Calculated properties

compound	space group	system	method	remark	result
cation-ordered rocksalt Li3NbO4	-	vacancy on the O sublattice, on the 24g position, fractional coordinates 0.12, 0.12, 0.64	DD-RSH-CAM	further charges may be stable	PL FWHM (300 K, hole capture, initial charge +1) 0.78 eV
NaCdPO4	I-4, No. 82	-	DD-RSH-CAM	-	theoretical lowest direct band-gap energy E_dir 8.415 eV
TiNiCuIn	F-43m	-	PBEsol	-	lowest zone-center optical phonon frequency (negative if imaginary) 134.0 cm-1
BaSrCaWO6	P-1, No. 2	conduction electrons	r2SCAN with spin–orbit coupling	-	Seebeck coefficient α for a doping density of 1e+18/cm³ at 600 K -702 μV K⁻¹; Seebeck coefficient α for a doping density of 1e+19/cm³ at 600 K -504 μV K⁻¹; Seebeck coefficient α for a doping density of 1e+20/cm³ at 600 K -310 μV K⁻¹; Seebeck coefficient α for a doping density of 1e+21/cm³ at 600 K -138 μV K⁻¹
PbAs2O6	P-31m, No. 162	-	r²SCAN	-	theoretical smallest direct gap including spin–orbit coupling (SOC) 3.23 eV
BaRhCoSn2	P4/nmm	-	HSE06	-	theoretical band gap E_g 0.00 eV
NbCo intermetallic	P63/mmc, No. 194	neutral vacancy on the Nb sublattice (16-fold site), 36-atom supercell, Nb-rich conditions	rev-vdW-DF2	doubtful: it includes the strain energy of another functional's geometry	formation energy E_f 2.67 eV
CrFe3Al2	Cmmm	-	r²SCAN	-	fractional change in magnetic moment per fractional change in volume 1.74; B 137 GPa